First-principles data

| Formula | Space group | Case | Functional | Remark | Result |
|---|---|---|---|---|---|
| AsBa2MgP | Cmc21, No. 36 | - | HSE06 + SOC | - | intrinsic conductivity per unit relaxation time (σ/τ) at T = 900 K 0.0011 ×10¹⁸ per Ω m s |
| a-SiLaAlON (23 at.% Si, 12.8 at.% La, 1.9 at.% Al, 50.4 at.% O and 11.8 at.% N) | - | - | r2SCAN+rVV10 | a learned potential made the glass | Cahill-Watson-Pohl minimum thermal conductivity at room temperature 0.96 W/(m K); Cahill–Pohl κ_min(T → ∞) 1.1 W/(m K); longitudinal sound velocity 5.36 km s⁻¹; transverse acoustic velocity 2.91 km s⁻¹ |
| Cu6MnS10Y4 | P-1, No. 2 | - | r2SCAN | - | main component Vzz of the EFG tensor at Mn -2.30 ×10²¹ V/m²; asymmetry parameter of the electric field gradient at Mn 0.24; magnitude of CQ(Mn) 18.4 MHz; Mn NQR frequency ν_NQR (highest line) 5.45 MHz |
| Ag3S3Y | R-3, No. 148 | - | r2SCAN | without LO-TO splitting | highest Γ-point phonon frequency 306 cm⁻¹ |
| fergusonite LuNbO4 | - | under uniaxial strain of +1% in the [010] direction | r2SCAN+SOC | - | atomic volume 11.9 A^3/atom |
| GeInMoO6 | P42nm, No. 102 | - | r2SCAN+U and HSE06 | - | strongest infrared line wavenumber 391 cm⁻¹; IIR of the strongest band 3377 km/mol; total IR intensity 11616 km/mol; highest polar LO phonon frequency 792 cm⁻¹ |
| Ge3S2Se3Sn2 | R3m, No. 160 | under uniaxial strain of -2.25% in the [0001] direction | PBEsol | doubtful: it relaxed to a cell whose proportions differ from the given one's by over 8%; without LO-TO splitting | highest Γ-point phonon frequency 238 cm⁻¹ |
| Ag2Si4TiZr | P4mm, No. 99 | - | LDA (VWN) | - | calculated E_gap 0.00 eV |
| F6SnYb | R-3, No. 148 | - | r2SCAN | - | main component Vzz of the EFG tensor at Sn -0.21 ×10²¹ V/m²; asymmetry parameter of the electric field gradient at Sn 0.03; main component Vzz of the EFG tensor at F 11.6 ×10²¹ V/m²; asymmetry parameter of the electric field gradient at F 0.04 |
| Ag3Sb | Pmmn, No. 59 | +1.5% (010) biaxial strain | PBEsol | - | lowest zone-center optical phonon frequency (negative if imaginary) 49.06 cm⁻¹ |
| Mg2Pt3Sr | P6/mmm, No. 191 | - | r2SCAN | - | dNN(Mg–Pt) 2.64 Å; dNN(Sr–Mg) 3.30 Å |
| GeSc2Te4 | C2/m, No. 12 | - | r2SCAN+rVV10 | - | heat of formation -1.00 eV/atom |
| AgGaO4Si | I-4, No. 82 | free holes | r2SCAN + SOC | The holes are so heavy that they may hop rather than move in bands, which the calculation assumes | absolute Seebeck coefficient S(T = 300 K) at doping level N = 1e+18 cm⁻³ 772 uV/K; absolute Seebeck coefficient S(T = 300 K) at doping level N = 1e+19 cm⁻³ 574 uV/K; absolute Seebeck coefficient S(T = 300 K) at doping level N = 1e+20 cm⁻³ 377 uV/K; absolute Seebeck coefficient S(T = 300 K) at doping level N = 1e+21 cm⁻³ 191 uV/K |
| Mg5Pd10Si16 | F-43m | (100) surface, ending in Pd over 4 Si | r2SCAN | - | surface formation energy 1.49 J/m^2 |
| KS2Y | P-3m1, No. 164 | lattice fixed to that of KBiS2 | r2SCAN | - | static dielectric constant 12.1 |
| tetragonal BaNb4O6(001)/rhombohedral Bi2Se3(0001) contact | - | - | r2SCAN+rVV10 with HSE06 band edges | this method failed a lab check: a barrier's change between two metals on one substrate | p-type SBH 1.48 eV |
| TiAt2 | P-3m1 | - | r2SCAN+rVV10 shifted to the HSE06 gap | - | long-wavelength index of refraction 2.30; high-frequency dielectric constant ε∞ 5.31; real refractive index (589 nm) 2.49; birefringence in the long-wavelength limit 0.220; birefringence (λ = 589 nm) 0.466; direct optical absorption onset E_onset at 1 μm⁻¹ 2.52 eV |
| BeTe4Zn3 | P-43m, No. 215 | free holes | HSE06 + SOC | - | maximum power factor divided by relaxation time at room temperature 5.9 ×10¹⁰ W/(m K² s); maximum power factor divided by relaxation time at 600 K 17 ×10¹⁰ W/(m K² s); maximum power factor divided by relaxation time at 900 K 32 ×10¹⁰ W/(m K² s) |
| CoPt3 | P4/nmm, No. 129 | lattice fixed to that of CoMn3 | r2SCAN+rVV10 | - | calculated E_gap 0.00 eV |
| Ga3Zn5 | I-4m2, No. 119 | - | r2SCAN | - | plasma energy 10.20 eV; vF,rms 15.0 ×10⁵ m/s; figure of merit ρ0λ 7.38 ×10⁻¹⁶ Ω m²; ħω_p,min 9.41 eV; maximum plasma frequency 10.57 eV; ρλ along the most favorable axis 6.94 ×10⁻¹⁶ Ω m² |
| AlHMn2O6 | Pmn21, No. 31 | - | r2SCAN | - | heat of formation -2.19 eV/atom |
| AlCd3InS6 | R3m, No. 160 | - | LDA | - | heat of formation -0.69 eV/atom |
| AlN | - | H at an interstitial site (H_i) | HSE06 | - | E(-/+) - E_VBM 3.23 eV; E_CBM - E(-/+) 2.37 eV |
| VNiRuRh | Pmmm | - | r2SCAN | - | plasma energy 5.14 eV; vF,rms 4.50 ×10⁵ m/s; figure of merit ρ0λ 9.07 ×10⁻¹⁶ Ω m²; ħω_p,min 4.41 eV; maximum plasma frequency 5.90 eV; ρλ along the most favorable axis 7.04 ×10⁻¹⁶ Ω m² |
| Ba2HIO | C2/m, No. 12 | - | r2SCAN+rVV10 shifted to the HSE06 gap | - | direct optical absorption onset E_onset at 1 μm⁻¹ 4.58 eV; calculated absorption onset energy minus bandgap 0.46 eV; direct optical absorption onset E_onset at 10 μm⁻¹ 5.02 eV; direct optical absorption coefficient α at λ = 589 nm 0.00 per μm; limiting efficiency of a 0.5-micrometre-thick solar cell based on the direct absorption spectrum 0.0 % |
| B2Ir2LaN | I4/mmm, No. 139 | - | r2SCAN | - | lowest zone-center optical phonon frequency (negative if imaginary) 102.9 cm⁻¹ |
| B18CSi4Y | C2/m, No. 12 | - | r2SCAN | - | average electron effective mass 0.59 mₑ |
| NaO8PuW2 | I-4, No. 82 | - | r2SCAN+U | - | main component Vzz of the EFG tensor at Na -0.31 ×10²¹ V/m²; asymmetry parameter of the electric field gradient at Na 0.05; magnitude of CQ(Na) 0.783 MHz; Na NQR frequency ν_NQR (highest line) 0.392 MHz |
| B6K | Pm-3m, No. 221 | - | r2SCAN | - | magnetic moment 0.00 μ_B/atom |
| chalcopyrite As2MgSn | - | - | r2SCAN | - | NLO coefficient d_powder 91.7 pm/V; largest second-harmonic generation d coefficient for all-parallel polarisations 125 pm/V; Miller's ratio 0.141 pm/V |
| Im-3m Li(100) on R32 Ni3Se2(10-11) | - | - | r2SCAN+rVV10 | - | W_sep 2.08 J/m^2; shortest interatomic distance across the interface 2.35 Å; contact potential -1.62 eV |
| ZnGa2O4 | Imma | Ga on Zn's site, in the growth that favours it most | r2SCAN with HSE06 band edges | - | energy of defect formation with the Fermi level at the gap centre -1.41 eV |